Calculated properties

Ni3Ge, (100) film, about 9 Å thick, with Cu for the outermost Ni / hybrid DFT (HSE06) (remark: doubtful) / DOS within ~0.2 eV of E_F: 0.399 states/eV per atom
Fe3Hf2Ge in P6_3/mmc, hexagonal / DFT (r2SCAN) / average QTAIM atomic volume of Hf: 14.2 Å3 / average QTAIM atomic volume of Fe: 14.0 Å3 / average QTAIM atomic volume of Ge: 17.2 Å3